| crystal | symmetry | theory | remark | result |
|---|---|---|---|---|
| Zn26CuO27 | I4/mmm | r2SCANh | the magnetic order is undecided | largest atomic moment 0.72 μB; magnetisation 0.02 T |
| Ni23La6 | Fm-3m | r2SCAN meta-GGA | the magnetic order is undecided | largest atomic moment 0.45 μB; magnetisation 0.14 T; size of the spin polarisation at Fermi level 27 %; lead of parallel spins over the best other order 1 meV per magnetic atom |
| AlCo6Si | P4/mmm | r2SCAN meta-GGA | - | largest atomic moment 1.95 μB; magnetisation 1.20 T; size of the spin polarisation at Fermi level 24 %; lead of parallel spins over the best other order 151 meV per magnetic atom |
| Fe7Si3O18H8 | P1 | r2SCAN+U+rVV10 | the magnetic order is undecided | largest atomic moment 4.01 μB; magnetisation 0.64 T; lead of parallel spins over the best other order -26 meV per magnetic atom |
| Ta2S5 | P21/m | r2SCAN+rVV10 | - | largest atomic moment 0.32 μB; magnetisation 0.00 T; lead of parallel spins over the best other order -33 meV per magnetic atom |
| Hg2Co7La | R3m | r2SCAN meta-GGA | - | largest atomic moment 2.02 μB; magnetisation 0.94 T; size of the spin polarisation at Fermi level 39 %; lead of parallel spins over the best other order 15 meV per magnetic atom |
| CuBa5C2O2 | Pm | r2SCAN+rVV10 | the magnetic order is undecided | largest atomic moment 0.04 μB; magnetisation 0.02 T; size of the spin polarisation at Fermi level 17 % |
| FeTlO2 | R32 | r2SCAN+U | - | largest atomic moment 3.67 μB; magnetisation 0.00 T; lead of parallel spins over the best other order -316 meV per magnetic atom |